Computed values

compound, symmetry, case, functional, remark, result, observed
orthorhombic CuZnVO4, "Cmcm, #63", -, r2SCAN, -, crystallographic density D_x 5.273 g/cc; nearest-neighbor distance averaged over all atoms 1.810 Å; unit-cell edge length a 5.711 Å; b lattice parameter 8.652 Å; c-axis length 6.217 Å; mean Zn–neighbor distance (6 nearest neighbors) 2.106 Å, -
a-Ti0.55Bi0.45O1.775, -, -, r2SCAN+rVV10, a learned potential made the glass, mass density ρ_m 6.43 g/cc, -
KNa2PO4, Pna21, -, r2SCAN, -, crystallographic density D_x 2.70 g/cc; energy of cohesion 4.60 eV/atom, -
a-B31Mn60P9, -, -, r2SCAN, a learned potential made the glass, dens. 5.849 g/cc; mean coordination number 11.07; mean bond length ⟨d⟩ 2.438 Å; energy of formation from the elements -0.127 eV/atom, -
a-Ge42Sb27Te31, -, -, r2SCAN+rVV10, a learned potential made the glass, mass density ρ_m 5.67 g/cc, -
β-Sr2VO4, -, -, r2SCAN+U, -, crystallographic density D_x 4.67 g/cc, -
trigonal Al13SbP10S3, "P3, #143", -, r2SCAN+rVV10, -, crystallographic density D_x 2.54 g/cc; energy of cohesion 4.32 eV/atom, -
glassy La₂O₃-doped ZrO₂ (15.6 mol% La₂O₃), -, -, r2SCAN+rVV10, a learned potential made the glass, dens. 5.693 g/cc; Young's modulus E 115.869 GPa; average cation coordination number 6.577; mean bond length ⟨d⟩ 2.244 Å; energy of formation from the elements -3.700 eV/atom, -
a-Nb0.32Ba0.09Te0.59O2.07, -, -, r2SCAN+rVV10, a learned potential made the glass, mass density ρ_m 5.10 g/cc, -
tetragonal Sc2MnAgC, "P4/mmm, #123", -, PBEsol, not the ground state, crystallographic density D_x 5.742 g/cc; nearest-neighbor distance averaged over all atoms 2.237 Å; unit-cell edge length a 4.541 Å; c-axis length 3.713 Å; mean Ag-site bond distance (CN = 12) 3.026 Å, -
tetragonal Ni4Zn, "I4/m, #87", -, r2SCAN, -, crystallographic density D_x 9.13 g/cc; decomposition energy (negative if stable) 19 meV/atom; energy of cohesion 4.10 eV/atom; density of states at the Fermi level 0.80 per eV per atom, -
monoclinic Bi3Sb2Cl15, "Cc, #9", -, r2SCAN+rVV10, -, crystallographic density D_x 4.42 g/cc; decomposition energy (negative if stable) 14 meV/atom; energy of cohesion 2.81 eV/atom, -
amorphous Si41Te59, -, -, r2SCAN+rVV10, a learned potential made the glass, dens. 4.253 g/cc; Young's modulus E 21.931 GPa; mean coordination number 2.833; mean bond length ⟨d⟩ 2.514 Å; energy of formation from the elements 0.034 eV/atom, -
monoclinic CdS2O3·2H2O, "P2_1/c, #14", -, r2SCAN+rVV10, -, crystallographic density D_x 3.18 g/cc; decomposition energy (negative if stable) 39 meV/atom; energy of cohesion 3.72 eV/atom, -
cubic Dy3Ni6Si2, "Im-3m, #229", -, r2SCAN, -, crystallographic density D_x 9.04 g/cc; decomposition energy (negative if stable) -13 meV/atom; density of states at the Fermi level 0.26 per eV per atom, -
orthorhombic LiCaSb, "Pnma, #62", -, r2SCAN+rVV10, -, crystallographic density D_x 3.85 g/cc; decomposition energy (negative if stable) -89 meV/atom; energy of cohesion 3.32 eV/atom, -
Mg19SiN10S2, P63/mmc, -, r2SCAN, -, crystallographic density D_x 2.60 g/cc; decomposition energy (negative if stable) 57 meV/atom; energy of cohesion 3.74 eV/atom, -
FeSi-type chromium monogermanide, -, under biaxial strain of -3% in the (001) plane, PBEsol, -, crystallographic density D_x 8.270 g/cc; nearest-neighbor distance averaged over all atoms 2.355 Å; shortest Ge–neighbor distance in the first coordination shell 2.355 Å; longest center-to-vertex distance in the Ge coordination polyhedron 2.956 Å; strain perpendicular to the (001) plane 2.437 %, -
hexagonal Rb3MgTiBr9, "P6_3, #173", -, r2SCAN, -, crystallographic density D_x 3.81 g/cc; decomposition energy (negative if stable) 14 meV/atom; energy of cohesion 3.21 eV/atom, -
tetragonal Pd3Ge, "I4/mcm, #140", -, r2SCAN, -, crystallographic density D_x 10.93 g/cc; decomposition energy (negative if stable) 21 meV/atom; energy of cohesion 4.46 eV/atom; density of states at the Fermi level 0.15 per eV per atom, -
triclinic C15H14ON2, "P-1, #2", -, r2SCAN+D4, -, crystallographic density D_x 1.37 g/cc; decomposition energy (negative if stable) 151 meV/atom, -
tetragonal Cu8Ge, "I4/mmm, #139", -, r2SCAN, -, crystallographic density D_x 9.06 g/cc; decomposition energy (negative if stable) 10 meV/atom; energy of cohesion 3.88 eV/atom; density of states at the Fermi level 0.28 per eV per atom, -
trigonal Th2N2Se, "P-3m1, #164", -, r2SCAN, -, crystallographic density D_x 9.32 g/cc; decomposition energy (negative if stable) -305 meV/atom; energy of cohesion 7.00 eV/atom, "density = 9.43 g/cm³ (Ce2O2S type, X-ray density, X-ray diffraction)"
orthorhombic Y2Ge, "Cmcm, #63", -, PBEsol, -, crystallographic density D_x 5.45 g/cc; decomposition energy (negative if stable) 78 meV/atom; density of states at the Fermi level 0.49 per eV per atom, -
tetragonal BaSr2TiO5, "P4/ncc, #130", -, r2SCAN+U, -, crystallographic density D_x 5.11 g/cc; decomposition energy (negative if stable) 24 meV/atom, -
orthorhombic Y2HfIn2, "Immm, #71", -, r2SCAN, -, crystallographic density D_x 7.178 g/cc; nearest-neighbor distance averaged over all atoms 3.031 Å; unit-cell edge length a 4.477 Å; b lattice parameter 6.530 Å; c-axis length 9.273 Å; mean Hf-site bond distance (CN = 4) 2.887 Å, -
orthorhombic Ti2CuB3, "Cmcm, #63", -, r2SCAN, -, crystallographic density D_x 5.50 g/cc; decomposition energy (negative if stable) 1 meV/atom; energy of cohesion 6.17 eV/atom; density of states at the Fermi level 0.22 per eV per atom, -
a-Zr0.75Al0.13Si0.12O1.935, -, -, r2SCAN+rVV10, a learned potential made the glass, dens. 4.928 g/cc; Young's modulus E 135.493 GPa; average cation coordination number 6.000; mean bond length ⟨d⟩ 2.061 Å; energy of formation from the elements -3.514 eV/atom, -
a-Al0.83Hf0.17OxNy (N/(N+O) = 0.43), -, -, r2SCAN+rVV10, a learned potential made the glass, dens. 4.569 g/cc; Young's modulus E 183 GPa; average cation coordination number 4.44; mean bond length ⟨d⟩ 1.902 Å; energy of formation from the elements -2.43 eV/atom, -
NiIr3, Pm-3m, -, r2SCAN, -, crystallographic density D_x 19.50 g/cc; nearest-neighbor distance averaged over all atoms 2.674 Å; unit-cell edge length a 3.782 Å; mean Ir-site bond distance (CN = 12) 2.674 Å, -
tetragonal Sr32RhSn16, "I4mm, #107", -, r2SCAN, -, crystallographic density D_x 3.87 g/cc; energy of cohesion 3.04 eV/atom, -
cubic zirconium tungstate, "P2_13, #198", -, r2SCAN, -, crystallographic density D_x 4.99 g/cc; decomposition energy (negative if stable) 47 meV/atom; energy of cohesion 6.69 eV/atom, density = 5.08 g/cm³